## LaTiNbO₆ (C2)
DFT-r2SCAN results
total spin moment: 0.00 μB per formula unit

## Ta44MnB90 (C2/m)
DFT-r2SCAN results
remark: the magnetic order is undecided
total spin moment: 3.86 μB per formula unit